Simulation summary

According to r²SCAN, hexagonal AgYGe [No. 189] has a real part of the dielectric function at 633 nm of 8.7 and an imaginary part of the dielectric constant at a wavelength of 633 nm of 18.
At the r²SCAN level, monoclinic Ni₄GeB [No. 15] shows a real part of the dielectric function at 633 nm of -7.2 and an imaginary part of the dielectric constant at a wavelength of 633 nm of 17.
According to r²SCAN, orthorhombic Sc₄CaO₆ [No. 63] has a real part of the dielectric function at 633 nm of -3.1 and an imaginary part of the dielectric constant at a wavelength of 633 nm of 1.8.
At the r²SCAN level, Ta5Mo2 [C2/m] shows a real part of the dielectric function at 633 nm of -0.41 and an imaginary part of the dielectric constant at a wavelength of 633 nm of 20.
According to r²SCAN, trigonal In₂Pt₃NiY₂ [No. 156] has a real part of the dielectric function at 633 nm of -6.6 and an imaginary part of the dielectric constant at a wavelength of 633 nm of 14.
At the r²SCAN level, rhombohedral PdNi₂Ge₄ [No. 166] shows a real part of the dielectric function at 633 nm of -2.3 and an imaginary part of the dielectric constant at a wavelength of 633 nm of 18.
At the r²SCAN level, orthorhombic NiNb₆C₄ [No. 63] shows a real part of the dielectric function at 633 nm of 1.3 and an imaginary part of the dielectric constant at a wavelength of 633 nm of 22.
According to r²SCAN, SrRu2Ga2C [P4/mmm] has a real part of the dielectric function at 633 nm of -0.61 and an imaginary part of the dielectric constant at a wavelength of 633 nm of 18.
At the r²SCAN level, SrAgGe2 [P21/m] shows a real part of the dielectric function at 633 nm of 8.9 and an imaginary part of the dielectric constant at a wavelength of 633 nm of 13.
According to r²SCAN, triclinic GaIn₇Mg₄ [No. 2] has a real part of the dielectric function at 633 nm of -42 and an imaginary part of the dielectric constant at a wavelength of 633 nm of 20.
At the r²SCAN level, tetragonal Zn₄CoZr₅ [No. 123] shows a real part of the dielectric function at 633 nm of 5.4 and an imaginary part of the dielectric constant at a wavelength of 633 nm of 25.
According to r²SCAN, rhombohedral Rh₄Sc₃Ca [No. 166] has a real part of the dielectric function at 633 nm of -7.0 and an imaginary part of the dielectric constant at a wavelength of 633 nm of 11.
According to r²SCAN, C14 Mg₂Sr has a real part of the dielectric function at 633 nm of -13 and an imaginary part of the dielectric constant at a wavelength of 633 nm of 6.0.
According to r2SCAN+rVV10, monoclinic Ti₂Te₃Se [No. 6] has a real part of the dielectric function at 633 nm of 3.8 and an imaginary part of the dielectric constant at a wavelength of 633 nm of 7.4.
According to r²SCAN, rhombohedral Rh₉LaCa₂ [No. 166] has a real part of the dielectric function at 633 nm of -13 and an imaginary part of the dielectric constant at a wavelength of 633 nm of 28.
According to r²SCAN, hexagonal Sn₆V₆Y [No. 191] has a real part of the dielectric function at 633 nm of 2.8 and an imaginary part of the dielectric constant at a wavelength of 633 nm of 16.